Computed values

| Compound | Space group | Functional | Unit-cell volume [Å³] | Number of atoms in the cell |
|---|---|---|---|---|
| rock-salt YBi | Fm-3m | r²SCAN+rVV10 | 249.2 | 8 |